Calculated properties

Task: estimate the DFT (r2SCAN) result for tetragonal In5Mg4Ti [P4/mmm].
Answer: mean atoms-in-molecules (AIM) charge on Mg 1.43 e, mean atoms-in-molecules (AIM) charge on Ti 0.87 e and mean atoms-in-molecules (AIM) charge on In -1.31 e

Task: estimate the r²SCAN+rVV10 result for monoclinic AgKTe3Zr [P21/m].
Answer: mean atoms-in-molecules (AIM) charge on K 0.80 e, mean atoms-in-molecules (AIM) charge on Ag 0.02 e, mean atoms-in-molecules (AIM) charge on Zr 1.81 e and mean atoms-in-molecules (AIM) charge on Te -0.88 e